- C49 HfSi2: r2SCAN meta-GGA unit cell volume 194.2 Å³, number of formula units Z 4
- InGa3PAs3 (space group P3m1): DFT (PBEsol) unit cell volume (8 atoms) 186.5 Å³, volume per atom 23.32 Å³
- Ag2TeBr6 (space group C2/m): r²SCAN+rVV10 unit cell volume 528.1 Å³, number of formula units Z 2, volume per atom 29.34 Å³
- Co2Te2ClBr (space group Pmm2): DFT-LDA unit cell volume 123.9 Å³, number of formula units Z 1, volume per atom 20.65 Å³